Computed values

crystal, space group, method, result
monoclinic Ge2 S1 Se1, P2₁/c, rev-vdW-DF2, unit cell volume 355.7 Å³; number of formula units Z 4; volume per atom 22.23 Å³
SiS2, Pa-3, LDA, unit-cell volume (Z = 4) 184.7 Å³; volume per atom 15.39 Å³
cubic Ag1 Mg1 Sc2, Fm-3m, r²SCAN, volume of the conventional unit cell (Z = 4) 340.6 Å³
rhombohedral Au31 Cu1 S16, R-3m, B3LYP, volume of the conventional unit cell (hexagonal axes) 3761 Å³; number of atoms in the cell 144